BEEF-vdW gives tetragonal Sr4CaCdN2Bi2 in P4/mmm, tetragonal a unit cell volume of 271.6 Å³ and a number of atoms in the cell of 10.

r2SCAN+D3(BJ) predicts that SrHN in Pnma has a unit cell volume (12 atoms) of 163.2 Å³.

MACE-MPA-0 (machine-learned potential) gives monoclinic SrC2 a cell volume of 232.2 Å³ and a number of atoms in the cell of 12.

GGA-PBEsol predicts that monoclinic lanthanum yttrium arsenide LaY5As6 in C2/m, monoclinic has a volume of the conventional unit cell of 589.0 Å³ and a number of atoms in the cell of 24.

r2SCAN meta-GGA predicts that orthorhombic scandium indium nitride ScInN2 in Pmmm, orthorhombic has a cell volume V of 144.9 Å³ and a number of formula units Z of 3.

r2SCAN meta-GGA gives orthorhombic calcium magnesium rhenium nitride Ca2MgReN4 in Pmn2_1, orthorhombic a unit cell volume of 246.2 Å³ and a number of atoms in the cell of 16.

r2SCAN0 gives tetragonal strontium calcium yttrium oxide Sr23Ca8YO32 in P4/mmm, tetragonal a unit cell volume of 1027 Å³, a number of formula units Z of 1 and a volume per atom of 16.05 Å³.

MS2 gives cubic calcium silver rhodium hydride CaAgRhH6 in F-43m, cubic a unit cell volume (36 atoms) of 340.6 Å³.

r2SCAN meta-GGA gives LiAlSn2O6 in Pmm2 a cell volume of 121.3 Å³ and a number of atoms in the cell of 10.

r2SCAN meta-GGA predicts that Ag3B5O9 in P212121 has a volume of the conventional unit cell (Z = 4) of 698.4 Å³ and a volume per atom of 10.27 Å³.

r2SCAN meta-GGA predicts that hexagonal barium zinc silicide BaZnSi in P6_3/mmc, hexagonal has a volume of the conventional unit cell of 161.0 Å³ and a number of atoms in the cell of 6.

r2SCAN meta-GGA predicts that orthorhombic calcium bismuth tantalum oxide Ca2BiTaO6 in Pmm2, orthorhombic has a unit cell volume of 164.1 Å³, a number of formula units Z of 1 and a volume per atom of 16.41 Å³.

r2SCAN+D3(BJ) gives monoclinic W2Nb2Se7Te in Pm, monoclinic a cell volume (12 atoms) of 262.5 Å³.

r2SCAN meta-GGA gives Mg3Rh3Ga2B in P-62m a unit cell volume of 126.6 Å³ and a number of atoms in the cell of 9.

r2SCAN meta-GGA predicts that orthorhombic magnesium nickel boride MgNiB in Pnma, orthorhombic has a cell volume V of 138.8 Å³ and a number of atoms in the cell of 12.

r2SCAN+rVV10 predicts that monoclinic magnesium cadmium sulfide Mg2Cd3S5 in C2, monoclinic has a cell volume V of 479.0 Å³, a number of formula units Z of 2 and a volume per atom of 23.95 Å³.

r2SCAN+rVV10 gives KBa4Nb3S12 in P1 a cell volume V (Z = 2) of 1230 Å³ and a volume per atom of 30.75 Å³.

HSE06+D3 gives orthorhombic TlIn2O3(OH)3 in Pnma, orthorhombic a unit-cell volume of 508.3 Å³ and a number of formula units Z of 4.

PET-OMat-S+D3(BJ) (machine-learned potential) gives rhombohedral BeZnSTe in R3m, rhombohedral a unit cell volume (hexagonal axes, 12 atoms) of 248.6 Å³.

r2SCAN meta-GGA predicts that cubic Li-Ni-Sn compound Li2NiSn in F-43m, cubic has a unit cell volume (Z = 4) of 229.9 Å³ and a volume per atom of 14.37 Å³.

r2SCAN+rVV10 predicts that monoclinic thallium samarium erbium sulfide Tl2SmErS4 in P2/m, monoclinic has a unit cell volume (Z = 1) of 207.9 Å³.

DFT-LDA predicts that rhombohedral gallium selenide Ga2Se3 in R-3c, rhombohedral has a volume of the conventional unit cell (hexagonal axes, 30 atoms) of 623.5 Å³.

r2SCAN meta-GGA predicts that Hf2MnRh in P4/mmm has a conventional cell volume (Z = 1) of 65.09 Å³ and a volume per atom of 16.27 Å³.

GGA-PBEsol gives hcp Ta a conventional cell volume (2 atoms) of 36.12 Å³.